[DFT-PBEsol] yttrium titanium tantalum oxide (YTi2TaO8) (space group I-4m2): conventional cell volume = 294.8 Å³, number of formula units Z = 2